First-principles data

Q: What does r2SCAN give for Ag3 Mn1 S8 Sc3 (space group R3̄m)?
A: The largest spin moment within a sphere is 3.16 μB.